DFT results

compound, symmetry, method, result
PtAgF6, #12, r2SCAN, conventional cell volume (Z = 2) 235.2 Å³
NbAlCo2, #119, PBEsol, unit cell volume (8 atoms) 101.8 Å³; volume per atom 12.72 Å³
ordered In0.5Ga0.5P0.5Sb0.5, #156, RPBE, volume of the conventional unit cell 117.2 Å³; number of atoms in the cell 4
KNa2Au3P2, R-3m, HSE06, "cell volume V (hexagonal axes, 24 atoms) 567.9 Å³; volume per atom 23.66 Å³"
C40 CrSi2, -, rSCAN, unit cell volume 104.5 Å³; number of formula units Z 3
Ca2Au2AsSb, P3m1, PBEsol, cell volume V (6 atoms) 136.6 Å³
Na2TlBiI3Br3, #1, r2SCAN, cell volume 383.3 Å³; number of atoms in the cell 10
Cu4SnO5, #87, SOGGA, volume of the unit cell 209.7 Å³; number of formula units Z 2